| formula | space group | functional | volume of the conventional unit cell [Å³] | number of atoms in the cell |
|---|---|---|---|---|
| GaIn₂Sb₃ | Imm2, orthorhombic | PBEsol | 389.0 | 12 |